We ran r2SCAN+rVV10 with independent particles and HSE06's gap, at 589 nm on monoclinic CsAlS₂ in #15 and found that its refractive-index anisotropy Δn at 589 nm (when below the direct energy gap) is 0.002 and its n at 589 nm (for ħω < direct Eg) is 2.04.